Task: estimate the HSE result for Ba2AgMg (space group Amm2).
Answer: unit cell volume (8 atoms) 334.5 Å³

Q: What does r²SCAN give for NiAs-type SnCu (space group P63/mmc)?
A: The unit cell volume is 74.40 Å³ and the number of atoms in the cell is 4.

Task: estimate the r²SCAN result for Mg2LaAs2 (space group P-3m1).
Answer: unit cell volume 120.3 Å³, number of formula units Z 1 and volume per atom 24.05 Å³

Task: estimate the SevenNet-0 (machine-learned potential) result for RuIr2NiAl4 (space group R-3m).
Answer: unit cell volume (hexagonal axes) 322.8 Å³, number of atoms in the cell 24 and volume per atom 13.45 Å³

Q: What does r²SCAN give for Ti2Ga (space group P63/mmc, hexagonal)?
A: The unit cell volume (6 atoms) is 95.75 Å³.

Q: What does GGA-PBE give for TaRuOs (space group Pnma, orthorhombic)?
A: The unit cell volume (12 atoms) is 185.0 Å³ and the volume per atom is 15.42 Å³.

Q: What does r²SCAN+rVV10 give for Rb2IrCl6 (space group Fm-3m, cubic)?
A: The unit cell volume is 931.7 Å³ and the number of formula units Z is 4.

Q: What does DFT-LDA give for AuCu6In2 (space group C2/m, monoclinic)?
A: The unit cell volume (Z = 2) is 245.5 Å³.

Q: What does r²SCAN-L give for B7AlN4P4 (space group P3m1, trigonal)?
A: The unit cell volume is 151.3 Å³ and the number of formula units Z is 1.

Q: What does vdW-DF-C09 give for ordered Al0.625In0.375 (space group Amm2, orthorhombic)?
A: The unit cell volume is 346.3 Å³ and the number of atoms in the cell is 16.

Task: estimate the r²SCAN+rVV10 result for Sr5In4N2 (space group Immm, orthorhombic).
Answer: unit cell volume 581.2 Å³, number of formula units Z 2 and volume per atom 26.42 Å³

Task: estimate the GGA-PBE result for Ga3AlS6 (space group Cm, monoclinic).
Answer: unit cell volume 395.6 Å³ and number of formula units Z 2